Q: What does DFT-PBEsol give for HfS2 (P21/c)?
A: The cell volume (Z = 4) is 232.6 Å³.

Q: What does DFT-r2SCAN give for ZrTiRu2Te2 (P-4m2)?
A: The cell volume is 119.2 Å³ and the number of atoms in the cell is 6.